Computed values

BaCaScTaO6 (F-43m) was studied in r²SCAN+D3(BJ)-ATM, where its conventional cell volume (Z = 4) equals 533.5 Å³.

Within GFN1-xTB (tight binding), InAl3As4 (indium aluminum arsenide) (R3m) is found to have a conventional cell volume (hexagonal axes, 24 atoms) of 545.6 Å³.